Simulation summary

NpSn3 (space group Pm-3m, No. 221) was studied in DFT-r2SCAN, where its position of the lowest plasmon resonance equals 14.11 eV, its −Re(ε)/Im(ε) at a wavelength of 633 nm equals 0.57, its solar absorptance at zero transmittance equals 28 %, its daylight transmission at 10 nm thickness equals 17 % and its avg. Im ε_inter for λ from 800 to 2500 nm equals 58.